{"compound": "B2AsN", "space_group": "R3m", "method": "PET-MAD-S 1.6 (machine-learned potential)", "volume of the unit cell (hexagonal axes, Z = 6) [Å³]": 232.7, "volume per atom [Å³]": 9.697}